{"compound": "YPS", "space_group": "Pnma", "method": "BSE on r²SCAN", "linear dichroism of the P K edge [Mb]": 0.51, "depth of the P K edge's first peak under the conduction band by the Bethe-Salpeter equation [eV]": -0.3}